1. RbNp₂Br₇ (No. 65): r2SCAN+rVV10 formation energy from the elements -1.9 eV atom⁻¹
2. Na₂AgBi (No. 63), temperature: 600, bands: hse06, carriers: electrons, doping: 19: AMSET without the carriers' screening of phonons (r2SCAN's bands fitted to HSE06's, with spin-orbit coupling) electron mobility at 600 K (AMSET) 109 cm2/V·s, electron drift mobility along the second-best axis at T = 600 K from AMSET 90 cm2/V·s, relative contribution of polar optical phonons to electron scattering in the pure crystal at 600 K 96 %, inverse electron lifetime due to polar phonons in the impurity-free crystal at 600 K 62.7 per ps, electron mobility at n = 10¹⁹ cm⁻³ and 600 K (AMSET) 80 cm2/V·s, AMSET n-type conductivity at 600 K for n = 10¹⁹ cm⁻³ 129 S/cm
3. Tl₂Cu₃CrF₁₂ (No. 12): r2SCAN+U on-site magnetic moment m_Cr 1.64 Bohr magnetons
4. SiC2N4 (Pn-3m): DFT (LDA) formation energy from the elements -0.3 eV atom⁻¹
5. PuOI (No. 129): r2SCAN+rVV10 energy above the convex hull 0.0 meV per atom, atomisation energy per atom 5.38 eV atom⁻¹, mass per unit volume 8.64 g/cc, energy of formation including the spin-orbit interaction -2.688 eV atom⁻¹; vs measured: density 8.46 g/cm³ (tetragonal, PbFCl type)
6. MgHfTeO₆(1 0 0) slab (No. 102): DFT-r2SCAN surface energy σ 1.5 J/m^2
7. TbZnAl (P63/mmc), (11-24) surface: DFT-r2SCAN work function φ 3.7 eV
8. amorphous SiC₁.₃₈₁ (2.582 g/cm3): DFT-r2SCAN (remark: a learned potential made the glass) dielectric constant κ (static) 12.142
9. chalcopyrite CdGeP₂, Ge antisite on the Cd site: r2SCAN with HSE06 band edges (2+/+) CTL above the VBM 0.74 eV, (2+/+) CTL below the CBM 0.93 eV, (+/0) CTL above the VBM 1.00 eV, donor ionization energy (+/0) 0.67 eV
10. AgYTe2 (R3m): DFT-PBEsol mean atomic volume 34 Å³/atom
11. HfZr₂IrCu₂Al₃ (No. 38): DFT-r2SCAN Hf 5d orbital occupancy per atom 3.0, EF-referenced center of mass of the occupied Hf 5d partial DOS -2.10 eV, Zr 4d orbital occupancy per atom 3.1, EF-referenced center of mass of the occupied Zr 4d partial DOS -1.91 eV, Ir 5d orbital occupancy per atom 8.1, EF-referenced center of mass of the occupied Ir 5d partial DOS -3.25 eV
12. BaWF₈ (No. 14): DFT-r2SCAN calculated smallest direct gap 4.00 eV